Calculated properties

We ran HSE06 on hexagonal lithium peroxide and found that its unit cell volume is 64.00 Å³ and its number of formula units Z is 2.
When GaAlNSb [Pmm2] is calculated with PBEsol, the unit cell volume (4 atoms) is 73.00 Å³.
We ran PET-OMat-S (machine-learned potential) on intermetallic Li2BaGa2 [I4/mmm] and found that its unit cell volume (Z = 2) is 244.2 Å³.
When Li2MgTiSe4 (lithium magnesium titanium selenide) [P2/m] is calculated with r2SCAN, the unit cell volume (8 atoms) is 156.2 Å³.
When CsAmNb2O7 (cesium americium niobium oxide) [Pmc21] is calculated with r2SCAN, the unit-cell volume (22 atoms) is 335.9 Å³.
When Sc4ZrV23Ge24 (scandium zirconium vanadium germanide) [C2] is calculated with r2SCAN, the cell volume V is 1591 Å³, the number of atoms in the cell is 104 and the volume per atom is 15.30 Å³.
We ran r2SCAN on intermetallic ZrCoSn [F-43m] and found that its volume of the conventional unit cell is 233.4 Å³, its number of atoms in the cell is 12 and its volume per atom is 19.45 Å³.
We ran r2SCAN+rVV10 on C10H8O2 [P21] and found that its unit cell volume (Z = 2) is 360.4 Å³.
When GaTeCl [P3m1] is calculated with HSE06+D3, the conventional cell volume is 89.55 Å³ and the number of formula units Z is 1.
We ran HSE06 on La2CdCuSi2 (lanthanum cadmium copper silicide) [P-6m2] and found that its unit-cell volume is 139.9 Å³ and its number of atoms in the cell is 6.
We ran LDA on ordered Sr0.5Ca0.5Ag2 [Cm] and found that its unit cell volume (12 atoms) is 269.0 Å³.
When Ba2RuNbO6 (barium ruthenium niobium oxide) [I4/mmm] is calculated with PBEsol, the cell volume is 261.0 Å³ and the number of atoms in the cell is 20.
We ran PET-MAD-S 1.6 (machine-learned potential) on TiTa5Al2C4 [P3m1] and found that its unit cell volume is 157.4 Å³ and its number of atoms in the cell is 12.
When YIn2GaS6 (yttrium indium gallium sulfide) [C2/c] is calculated with r2SCAN+rVV10, the unit-cell volume is 974.8 Å³ and the number of formula units Z is 4.
When SnSi [F-43m] is calculated with PET-OMAD-S (machine-learned potential), the volume of the unit cell is 215.3 Å³ and the number of formula units Z is 4.
When ordered Ba0.5Sr0.5Rh3Zn2 [P6/mmm] is calculated with r2SCAN, the conventional cell volume (12 atoms) is 212.9 Å³.
We ran r2SCAN on Hf4ZnC3Te [P21/m] and found that its cell volume (Z = 2) is 284.2 Å³ and its volume per atom is 15.79 Å³.
We ran r2SCAN on Y5Co2B6 [R-3m] and found that its cell volume (hexagonal axes, 39 atoms) is 588.9 Å³.
When ordered In0.2Ga0.8P [R3m] is calculated with LDA, the unit cell volume (hexagonal axes) is 619.3 Å³ and the number of atoms in the cell is 30.
When SiZrO4 [P-4m2] is calculated with PBEsol, the cell volume (6 atoms) is 60.10 Å³ and the volume per atom is 10.02 Å³.
We ran AM05 on titanium tin carbide MAX phase [P63/mmc] and found that its conventional cell volume is 116.0 Å³, its number of atoms in the cell is 8 and its volume per atom is 14.50 Å³.
When LuScSe2 [R3m] is calculated with r2SCAN, the unit cell volume (hexagonal axes) is 256.6 Å³ and the number of atoms in the cell is 12.
When VW3Se7Te [P3m1] is calculated with HSE06+D3(BJ), the unit cell volume is 232.5 Å³ and the number of formula units Z is 1.
When intermetallic MgCo2Ga [P4/mmm] is calculated with r2SCAN, the volume of the conventional unit cell is 52.32 Å³ and the number of formula units Z is 1.